DFT results

| Compound | Symmetry | Method | Result |
|---|---|---|---|
| V2CrCo | P4/mmm | r2SCAN meta-GGA | energy above the convex hull 48 meV atom⁻¹; cohesion energy 4.46 eV atom⁻¹; density of states at the Fermi level 0.84 per eV per atom; band-structure Sommerfeld coefficient γ$_{band}$ 7.88 mJ/(mol K²); theoretical density 7.30 g/cm3 |
| Pt$_{4}$Ga$_{3}$Ge | Pm | r2SCAN meta-GGA | energy above the convex hull 1 meV atom⁻¹; cohesion energy 5.05 eV atom⁻¹; density of states at the Fermi level 0.31 per eV per atom; band-structure Sommerfeld coefficient γ$_{band}$ 5.84 mJ/(mol K²); theoretical density 13.52 g/cm3; formation enthalpy with spin-orbit coupling -0.628 eV atom⁻¹ |
| FeRhPt$_{6}$ | P4/mmm | r2SCAN meta-GGA | energy above the convex hull 32 meV atom⁻¹; cohesion energy 5.67 eV atom⁻¹; density of states at the Fermi level 0.99 per eV per atom; band-structure Sommerfeld coefficient γ$_{band}$ 18.72 mJ/(mol K²); theoretical density 18.59 g/cm3; formation enthalpy with spin-orbit coupling -0.137 eV atom⁻¹ |
| Pd$_{5}$ZnAl$_{4}$ | P4/mmm | r2SCAN meta-GGA | energy above the convex hull 22 meV atom⁻¹; cohesion energy 4.47 eV atom⁻¹; density of states at the Fermi level 0.31 per eV per atom; band-structure Sommerfeld coefficient γ$_{band}$ 7.2 mJ/(mol K²); theoretical density 8.28 g/cm3 |
| Mo$_{2}$Ru$_{5}$AlB$_{2}$ | P4/mbm | r2SCAN meta-GGA | energy above the convex hull 0.0 meV atom⁻¹; cohesion energy 6.27 eV atom⁻¹; density of states at the Fermi level 0.24 per eV per atom; band-structure Sommerfeld coefficient γ$_{band}$ 5.7 mJ/(mol K²); theoretical density 10.04 g/cm3 |
| SnNb3Se6 | P63/mcm | r2SCAN meta-GGA | energy above the convex hull 0.0 meV atom⁻¹; cohesion energy 4.71 eV atom⁻¹; density of states at the Fermi level 0.34 per eV per atom; band-structure Sommerfeld coefficient γ$_{band}$ 8.1 mJ/(mol K²); theoretical density 6.01 g/cm3; formation enthalpy with spin-orbit coupling -0.932 eV atom⁻¹ |
| BaMg$_{2}$Au | Cmcm | r2SCAN meta-GGA | energy above the convex hull 0.0 meV atom⁻¹; cohesion energy 2.70 eV atom⁻¹; density of states at the Fermi level 0.57 per eV per atom; band-structure Sommerfeld coefficient γ$_{band}$ 5.36 mJ/(mol K²); theoretical density 5.58 g/cm3; formation enthalpy with spin-orbit coupling -0.495 eV atom⁻¹ |
| Ba$_{5}$Al$_{5}$Ge | P-6m2 | r2SCAN meta-GGA | energy above the convex hull 7 meV atom⁻¹; cohesion energy 3.30 eV atom⁻¹; density of states at the Fermi level 0.31 per eV per atom; band-structure Sommerfeld coefficient γ$_{band}$ 8.0 mJ/(mol K²); theoretical density 4.29 g/cm3 |
| Sr$_{5}$Al$_{5}$Sb | P-6m2 | r2SCAN meta-GGA | energy above the convex hull 18 meV atom⁻¹; cohesion energy 3.18 eV atom⁻¹; density of states at the Fermi level 0.09 per eV per atom; band-structure Sommerfeld coefficient γ$_{band}$ 2.3 mJ/(mol K²); theoretical density 3.64 g/cm3; formation enthalpy with spin-orbit coupling -0.498 eV atom⁻¹ |
| Ca2LaPt | Pnma | r2SCAN meta-GGA | energy above the convex hull 44 meV atom⁻¹; cohesion energy 4.08 eV atom⁻¹; density of states at the Fermi level 0.89 per eV per atom; band-structure Sommerfeld coefficient γ$_{band}$ 8.36 mJ/(mol K²); theoretical density 5.45 g/cm3; formation enthalpy with spin-orbit coupling -0.613 eV atom⁻¹ |
| LaY$_{4}$S$_{5}$ | Immm | r2SCAN meta-GGA | energy above the convex hull 18 meV atom⁻¹; cohesion energy 5.80 eV atom⁻¹; density of states at the Fermi level 0.48 per eV per atom; band-structure Sommerfeld coefficient γ$_{band}$ 11.3 mJ/(mol K²); theoretical density 4.95 g/cm3 |
| Ca$_{3}$Pd$_{8}$Cu | R3m | r2SCAN meta-GGA | energy above the convex hull 65 meV atom⁻¹; cohesion energy 4.08 eV atom⁻¹; density of states at the Fermi level 0.54 per eV per atom; band-structure Sommerfeld coefficient γ$_{band}$ 15.2 mJ/(mol K²); theoretical density 7.92 g/cm3 |
| LaCo3Ga2 | P6/mmm | r2SCAN meta-GGA | energy above the convex hull 176 meV atom⁻¹; cohesion energy 4.20 eV atom⁻¹; density of states at the Fermi level 0.52 per eV per atom; band-structure Sommerfeld coefficient γ$_{band}$ 7.26 mJ/(mol K²); theoretical density 7.97 g/cm3 |
| YIrSbO | P4/nmm | r2SCAN meta-GGA | energy above the convex hull 154 meV atom⁻¹; cohesion energy 5.99 eV atom⁻¹; density of states at the Fermi level 0.31 per eV per atom; band-structure Sommerfeld coefficient γ$_{band}$ 2.92 mJ/(mol K²); theoretical density 9.47 g/cm3; formation enthalpy with spin-orbit coupling -1.819 eV atom⁻¹ |
| Y$_{4}$AgZn$_{3}$ | R-3m | r2SCAN meta-GGA | energy above the convex hull 4 meV atom⁻¹; cohesion energy 3.34 eV atom⁻¹; density of states at the Fermi level 0.76 per eV per atom; band-structure Sommerfeld coefficient γ$_{band}$ 14.32 mJ/(mol K²); theoretical density 5.97 g/cm3 |
| Pr$_{6}$Fe$_{13}$Hg | I4/mcm | r2SCAN meta-GGA | energy above the convex hull 34 meV atom⁻¹; density of states at the Fermi level 0.77 per eV per atom; band-structure Sommerfeld coefficient γ$_{band}$ 36.2 mJ/(mol K²); theoretical density 7.52 g/cm3; net moment of the non-4f electrons 30.62 μB per formula unit; formation enthalpy with spin-orbit coupling -0.031 eV atom⁻¹ |